Simulation summary

According to r2SCAN+rVV10, hexagonal Mg(0001) grown on pyrite-type PdSb<sub>2</sub>(100) has an ideal work of separation of 1.29 J/m2, a d<sub>min</sub> (film–substrate) of 2.73 Å and a contact potential difference of -0.753 eV.
According to r2SCAN+rVV10, Cr(110)/Ta-terminated 211 MAX-type Ta<sub>2</sub>AlC(0001) has an ideal work of separation of 4.64 J/m2, an effective work of adhesion min(W<sub>sep</sub>, 2γ_metal) of 4.64 J/m2 and an equilibrium interface separation d<sub>eq</sub> of 2.39 Å.
According to r2SCAN+rVV10, TiSi2-type RuAl<sub>2</sub>(001) grown on trigonal CaO<sub>2</sub>H<sub>2</sub>(0001) has an ideal work of separation of 0.341 J/m2, a d<sub>min</sub> (film–substrate) of 2.37 Å and a dipole-induced potential shift at the interface of 0.891 eV.
According to r2SCAN+rVV10, trigonal MgO<sub>2</sub>H<sub>2</sub>(0001) grown on cubic SiC<sub>2</sub>N<sub>4</sub>(111) has an ideal work of separation of 0.585 J/m2, a d<sub>min</sub> (film–substrate) of 1.66 Å and a dipole-induced potential shift at the interface of -2.86 eV.
At the r2SCAN+rVV10 level, hexagonal Tc(10-10) grown on α-W(110) shows an ideal work of separation of 5.80 J/m2, a d<sub>min</sub> (film–substrate) of 2.43 Å and a contact potential difference of -0.423 eV.
According to r2SCAN+rVV10, orthorhombic Ag<sub>3</sub>Sn(100) grown on trigonal BaZnO<sub>2</sub>(0001) (remark: this method failed a lab check: work of separation) has an ideal work of separation of 1.30 J/m2.
According to r2SCAN+rVV10, fcc Pd(100) grown on C49 ZrSi<sub>2</sub>(021) has an ideal work of separation of 4.26 J/m2, a d<sub>min</sub> (film–substrate) of 2.21 Å and a contact potential difference of 0.31 eV.
At the r2SCAN+rVV10 level, F-43m NbFeSb(110) on Pnma PbBi2S4(001) shows an ideal work of separation of 2.03 J/m2, a d<sub>min</sub> (film–substrate) of 2.21 Å and a dipole-induced potential shift at the interface of -0.88 eV.
At the r2SCAN+rVV10 level, cubic KMgF<sub>3</sub>(100) grown on orthorhombic FeP<sub>2</sub>(101) shows an ideal work of separation of 0.494 J/m2, a d<sub>min</sub> (film–substrate) of 2.56 Å and a dipole-induced potential shift at the interface of -0.680 eV.
At the r2SCAN+rVV10 level, delafossite CuCrO<sub>2</sub>(11-20) grown on orthorhombic BaBr<sub>2</sub>(001) shows an ideal work of separation of 0.687 J/m2, a d<sub>min</sub> (film–substrate) of 2.54 Å and a dipole-induced potential shift at the interface of 0.274 eV.
According to r2SCAN+rVV10, Cd(0001)/antifluorite-type Na<sub>2</sub>O(111) (remark: this method failed a lab check: a work of adhesion's change between two substrates) has an ideal work of separation of 0.510 J/m2, an effective work of adhesion min(W<sub>sep</sub>, 2γ_metal) of 0.505 J/m2 and a contact angle of 84.3 deg.
According to r2SCAN+rVV10, monoclinic Zn<sub>3</sub>Mo<sub>2</sub>O<sub>9</sub>(10-2) grown on tetragonal ZnP<sub>2</sub>(001) has an ideal work of separation of 0.455 J/m2, a d<sub>min</sub> (film–substrate) of 1.99 Å and a dipole-induced potential shift at the interface of 0.352 eV.
According to r2SCAN+rVV10, tetragonal AgGaSe<sub>2</sub>(110) grown on chalcopyrite MgGeAs<sub>2</sub>(110) has a work of separation W<sub>sep</sub> of 1.27 J/m2, a closest approach of atoms across the junction of 2.40 Å and a dipole-induced energy shift at the interface of 0.25 eV.
According to r2SCAN+rVV10, cubic ScPt<sub>3</sub>(100) grown on β-FeSi<sub>2</sub>(110) (remark: this method failed a lab check: work of separation) has an ideal work of separation of 3.87 J/m2.
At the r2SCAN+rVV10 level, cubic Ta<sub>3</sub>Al<sub>2</sub>C(110) grown on cubic ZnSe(110) (remark: this method failed a lab check: work of separation) shows an ideal work of separation of 1.67 J/m2.
According to r2SCAN+rVV10, tetragonal Cu<sub>2</sub>ZnSiTe<sub>4</sub>(110) grown on rhombohedral MoS<sub>2</sub>(0001) has an ideal work of separation of 0.30 J/m2, a d<sub>min</sub> (film–substrate) of 2.24 Å and a dipole-induced potential shift at the interface of 0.14 eV.
According to r2SCAN+rVV10, C2/m Al2O3(100) on R3m BaTiO3(11-20) has an ideal work of separation of 0.992 J/m2, a d<sub>min</sub> (film–substrate) of 1.86 Å and a dipole-induced potential shift at the interface of 1.40 eV.
At the r2SCAN+rVV10 level, Au(111) on HfSiO4(100) (zircon structure) (remark: this method failed a lab check: a work of adhesion's change between two substrates) shows an ideal work of separation of 0.62 J/m2, an effective work of adhesion min(W<sub>sep</sub>, 2γ_metal) of 0.62 J/m2 and a contact angle of 120 deg.
At the r2SCAN+rVV10 level, P4/mmm Sr2Nb5O9(001) on Fm-3m Au(100), fit 2 shows an ideal work of separation of 1.52 J/m2, a d<sub>min</sub> (film–substrate) of 3.02 Å and a contact potential difference of -3.34 eV.
According to r2SCAN+rVV10, cubic KCl(100) grown on NaCl-type LiH(100) has an ideal work of separation of 0.228 J/m2, a d<sub>min</sub> (film–substrate) of 2.53 Å and a dipole-induced potential shift at the interface of -0.503 eV.
At the r2SCAN+rVV10 level, orthorhombic BiF<sub>3</sub>(010) grown on tetragonal HgCdTe<sub>2</sub>(001) [zincblende (100)] shows an ideal work of separation of 0.25 J/m2, a d<sub>min</sub> (film–substrate) of 2.77 Å and a dipole-induced potential shift at the interface of 0.16 eV.
At the r2SCAN+rVV10 level, α-Ta(110) grown on TiO<sub>2</sub>(100) (P4<sub>2</sub>/mnm) (remark: this method failed a lab check: work of separation) shows an ideal work of separation of 2.52 J/m2.
According to r2SCAN+rVV10, Fm-3m K2O(110) on R-3 MgPSe3(0001) has an ideal work of separation of 0.69 J/m2, a d<sub>min</sub> (film–substrate) of 1.53 Å and a dipole-induced potential shift at the interface of -2.21 eV.
At the r2SCAN+rVV10 level, F-43m AlAs(111)A on R3m InSe(0001) shows an ideal work of separation of 0.417 J/m2, a d<sub>min</sub> (film–substrate) of 2.83 Å and a dipole-induced potential shift at the interface of 0.441 eV.
At the r2SCAN+rVV10 level, hexagonal CaAgP(0001) grown on cubic BAs(111)B shows an ideal work of separation of 1.16 J/m2 and a d<sub>min</sub> (film–substrate) of 2.41 Å.
At the r2SCAN+rVV10 level, cubic YZn(111) grown on fcc Cu(111) shows an ideal work of separation of 2.90 J/m2, a d<sub>min</sub> (film–substrate) of 2.44 Å and a contact potential difference of -1.16 eV.
According to r2SCAN+rVV10, cubic BP(110) grown on cubic Rb<sub>3</sub>AuO(110) has an ideal work of separation of 0.517 J/m2 and a d<sub>min</sub> (film–substrate) of 3.42 Å.
According to r2SCAN+rVV10, Fm-3m CaO(100) on C2/m In2Ge2O7(010) has an ideal work of separation of 1.37 J/m2, a d<sub>min</sub> (film–substrate) of 2.11 Å and a dipole-induced potential shift at the interface of -2.00 eV.
According to r2SCAN+rVV10, orthorhombic SiSe<sub>2</sub>(100) grown on wurtzite-stannite Cu<sub>2</sub>ZnSiS<sub>4</sub>(110) has an ideal work of separation of 0.31 J/m2, a d<sub>min</sub> (film–substrate) of 2.59 Å and a dipole-induced potential shift at the interface of -0.33 eV.
According to r2SCAN+rVV10, hexagonal Zr(0001) grown on orthorhombic YGe(111) has an ideal work of separation of 2.68 J/m2, a d<sub>min</sub> (film–substrate) of 2.79 Å and a contact potential difference of 0.616 eV.
At the r2SCAN+rVV10 level, tetragonal SrNb<sub>4</sub>O<sub>6</sub>(001) grown on zircon-type ZrSiO<sub>4</sub>(110) (remark: this method failed a lab check: work of separation) shows an ideal work of separation of 0.797 J/m2.
According to r2SCAN+rVV10, orthorhombic MgTe<sub>2</sub>O<sub>5</sub>(010) grown on hexagonal LaBr<sub>3</sub>(10-11) has an ideal work of separation of 0.47 J/m2, a d<sub>min</sub> (film–substrate) of 2.35 Å and a dipole-induced potential shift at the interface of -0.57 eV.